Simulation summary

Ga3Sn5 [Pmmm] | DFT-r2SCAN | cell volume (Z = 1): 191.6 Å³
In2ClI [Amm2] | DFT (LDA) | volume of the unit cell (8 atoms): 243.3 Å³ | volume per atom: 30.41 Å³